First-principles data

| Crystal | Space group | System | experiment | Method | Result |
|---|---|---|---|---|---|
| Fr₂IBr | R3̄m | - | - | r2SCAN+rVV10 | average Bader volume of Fr 47.1 Å³; average Bader volume of I 63.1 Å³; average Bader volume of Br 49.1 Å³ |
| Ca₂Cu₄Si₃P | P4mm | - | - | r2SCAN | mean imaginary part of the interband dielectric function from 800 to 2500 nm 16 |
| CuIn₅S₈ | F4̄3m | - | - | r2SCAN | incompressibility 76 GPa |
| Zr₂NiRh₅ | Pbam | - | - | r2SCAN | Re ε_r at 633 nm wavelength 2.4; imaginary part of the dielectric function at 633 nm 16 |
| Ba₃MnO₅ | I4/mcm | - | - | r2SCAN+U | maximum local magnetic moment 2.36 μB; spontaneous magnetization 0.00 T; E(lowest non-FM order) − E(FM) -3 meV per magnetic atom |
| MgCu2Zn4 | I4/mmm | - | - | r2SCAN | N_3d(E_F) of Cu in states/(eV·Cu atom) 0.081; N_3d(E_F) of Zn in states/(eV·Zn atom) 0.006 |
| LaRh₄Zn₈ | I4/mmm | - | - | r2SCAN | principal EFG component V_zz at the La site 7.54 ×10²¹ V/m²; η_Q(La) 0.00; La quadrupolar coupling constant C_Q (absolute value) 37.5 MHz; highest zero-field quadrupole resonance frequency of the La nuclei 8.05 MHz; principal EFG component V_zz at the Rh site -11.2 ×10²¹ V/m²; η_Q(Rh) 0.46 |
| NaHfCl₁₄ | P1 | - | - | r2SCAN+rVV10 | minimum Cl–Cl interatomic distance 2.00 Å; shortest Hf–Cl distance 2.38 Å; shortest Na–Cl distance 2.73 Å |
| BiAuOTe | P4/nmm | (111) facet, outermost layer a half layer of Au, subsurface Bi | - | r2SCAN | surface relaxation Δz of the outer Au atoms (relative to the slab center, outward positive) -0.74 Å |
| HfCoSi₃ | Cmmm | - | - | r2SCAN | incompressibility 168 GPa |
| ScLiS₂ | R3m | - | - | MACE-MPA-0 (machine-learned potential) | heat of formation -1.72 eV/atom |
| 14H-SiC | - | - | SiC (cubic, F-43m): smallest direct gap 6.0 eV (300 K) | r2SCAN | calculated minimum direct band gap 3.33 eV |